Calculated properties

| compound | symmetry | functional | remark | result |
|---|---|---|---|---|
| AlMnV6 | Pm-3 | DFT (r2SCAN) | - | unscreened intraband plasma energy 2.40 eV; lowest plasmon excitation energy 20.06 eV; Q_LSP (−ε′/ε″) at 633 nm 0.31; solar absorptance of an opaque sample 34 %; visible transmittance T_vis at a film thickness of 10 nm 17 %; ⟨ε2^inter⟩ (800–2500 nm) 72 |
| Co3Sr8N8 | C2/m | DFT (r2SCAN) | - | C46 2.8 GPa |
| Ti5NiPd4 | P4/mmm | DFT (r2SCAN) | - | unscreened intraband plasma energy 4.34 eV; smallest principal Drude plasma energy ħω_p 4.11 eV; lowest plasmon excitation energy 11.58 eV; Q_LSP (−ε′/ε″) at 633 nm 0.25; solar absorptance of an opaque sample 38 %; visible transmittance T_vis at a film thickness of 10 nm 31 % |
| InP3O9 | Cc | DFT (r2SCAN) | - | electron Fröhlich coupling constant 2.42; polaron binding energy E_pol (electron) 177 meV; m*_pol (electron) 0.96 m₀; average energy of the polar longitudinal-optic modes 71 meV |
| AgYBaSe2S | Cmcm | r2SCAN+rVV10 | - | F_vib(50 K) 24 meV per atom; F_vib(100 K) 19 meV per atom; F_vib(200 K) -6 meV per atom; F_vib(298 K) -41 meV per atom; F_vib(600 K) -194 meV per atom; F_vib(1000 K) -456 meV per atom |
| MoB2O6 | C2 | DFT (r2SCAN) | - | E_form -2.26 eV per atom |
| a-Ta20.9Si7Al2.4O69.7 | - | r2SCAN+rVV10 | a learned potential made the glass | site-averaged Al Born charge 3.21 e; site-averaged O Born charge -2.22 e; site-averaged Si Born charge 3.79 e; site-averaged Ta Born charge 5.78 e |
| Cr2CdSeS3 | Imm2 | r2SCAN shifted to the HSE06 gap | - | index of refraction along a at a wavelength of 589 nm 3.25; refractive index at 589 nm for light polarized along b 3.23; index of refraction for c-polarized light (589 nm) 3.27 |
| Zn2BiTlCl8 | R-3 | hybrid DFT (HSE06) | - | computed direct band gap 4.47 eV; computed band-gap energy (incl. SOC) 3.44 eV; computed SOC-corrected minimum direct gap 3.50 eV |
| NaLiSiAs2 | C2/m | r2SCAN with spin–orbit coupling | - | valence-band spin splitting 0.00 meV; valence-band spin-splitting coefficient α 0.00 eV Å; spin-orbit-induced spin splitting in the conduction band 0.00 meV; spin-splitting coefficient αCB 0.00 eV Å |
| HfNi2ZnAl4 | I4/mmm | DFT (r2SCAN) | - | unit-cell edge length a 3.971 Å; cell length c 14.40 Å |
| NaRuP2O8 | R-3 | r2SCAN shifted to the HSE06 gap | - | n∞ 2.14; clamped-ion dielectric permittivity ε(∞) 4.60; index of refraction n for 589 nm light 2.63; long-wavelength birefringence 0.025; Δn at 589 nm 0.379; direct absorption onset at α = 1 μm⁻¹ 2.12 eV |
| PuCa2K3O6 | C2/m | r2SCAN+U | - | E_form -2.70 eV per atom |
| ordered Ba0.5Sr0.5Ga2O4 | F-43m | r2SCAN+D4 | - | average high-frequency dielectric constant 3.974; n∞ (orientational average) 1.994; extraordinary minus ordinary refractive index 0.000 |
| Fe12Zr2P7 | P-6 | DFT (r2SCAN) | - | absorptive part of the interband relative permittivity at 0.5 eV 32; absorptive part of the interband relative permittivity at 0.75 eV 31; absorptive part of the interband relative permittivity at 1 eV 34; absorptive part of the interband relative permittivity at 1.25 eV 32; absorptive part of the interband relative permittivity at 1.5 eV 28; absorptive part of the interband relative permittivity at 2 eV 25 |
| Ti(10-10) deposited on Si3Ge(210) [diamond structure (310)] | - | r2SCAN+rVV10 | this method failed a lab check: work of separation | work of separation (WoS) 3.94 J m-2 |